Calculated properties

r²SCAN gives LaMg2Pt (Cmcm) a shear modulus of 29.2 GPa, a Young's modulus of 76.0 GPa, a Poisson ratio of 0.30, a density of 6.77 g/cm³, a hydrostatic bulk modulus of 63.6 GPa and a universal anisotropy index of 0.92.

r²SCAN predicts that SrAu2Al3 (C2/m) has a shear modulus of 41.3 GPa, a Young's modulus of 107 GPa, a Poisson ratio of 0.29, a density of 7.65 g/cm³, a hydrostatic bulk modulus of 85.2 GPa and a universal anisotropy index of 0.15.

r²SCAN gives orthorhombic Pd3Y2 (Immm) a shear modulus of 29.2 GPa, a Young's modulus of 80.2 GPa, a Poisson ratio of 0.37, a density of 8.01 g/cm³, a hydrostatic bulk modulus of 105 GPa and a universal anisotropy index of 0.70.

r²SCAN+rVV10 gives tetragonal Y2CaO2 (I4/mmm) a shear modulus of 25.5 GPa, a Young's modulus of 64.0 GPa, a Poisson ratio of 0.26, a density of 3.19 g/cm³, a hydrostatic bulk modulus of 42.3 GPa and a universal anisotropy index of 1.9.

r²SCAN predicts that SrZn(OH)4·H2O (P-1) has a shear modulus of 13.1 GPa, a Young's modulus of 35.3 GPa, a Poisson ratio of 0.35, a density of 3.06 g/cm³, a hydrostatic bulk modulus of 37.0 GPa and a universal anisotropy index of 1.4.

r²SCAN gives TiRhSn (P63/mmc) a shear modulus of 49.3 GPa, a Young's modulus of 134 GPa, a Poisson ratio of 0.36, a density of 8.88 g/cm³, a hydrostatic bulk modulus of 155 GPa and a universal anisotropy index of 0.67.

r²SCAN gives monoclinic Ir8Fe3 (C2/m) a shear modulus of 163 GPa, a Young's modulus of 415 GPa, a Poisson ratio of 0.27, a density of 18.8 g/cm³, a hydrostatic bulk modulus of 303 GPa and a universal anisotropy index of 0.46.

r²SCAN predicts that hexagonal CuTb3GeSe7 (P63) has a shear modulus of 27.4 GPa, a Young's modulus of 70.8 GPa, a Poisson ratio of 0.29, a density of 6.87 g/cm³, a hydrostatic bulk modulus of 54.2 GPa and a universal anisotropy index of 1.2. Experimentally, CuTb3GeSe7 (P63) has a density of 6.985 g/cm³ (hexagonal, calculated from X-ray cell).

r²SCAN predicts that tetragonal Al4RuY2Ge2 (I4/mmm) has a shear modulus of 60.4 GPa, a Young's modulus of 149 GPa, a Poisson ratio of 0.24, a density of 5.11 g/cm³, a hydrostatic bulk modulus of 94.4 GPa and a universal anisotropy index of 0.02.

r²SCAN predicts that Sn3O4 (P42/mbc) has a shear modulus of 20.1 GPa, a Young's modulus of 54.8 GPa, a Poisson ratio of 0.36, a density of 5.96 g/cm³, a hydrostatic bulk modulus of 64.3 GPa and a universal anisotropy index of 9.2.

r²SCAN+rVV10 gives monoclinic Ti2AsSe6 (C2/m) a shear modulus of 16.2 GPa, a Young's modulus of 42.1 GPa, a Poisson ratio of 0.30, a density of 5.15 g/cm³, a hydrostatic bulk modulus of 27.3 GPa and a universal anisotropy index of 7.1.

r²SCAN predicts that trigonal AgTiB (P-3m1) has a shear modulus of 79.8 GPa, a Young's modulus of 201 GPa, a Poisson ratio of 0.26, a density of 7.02 g/cm³, a hydrostatic bulk modulus of 138 GPa and a universal anisotropy index of 1.2.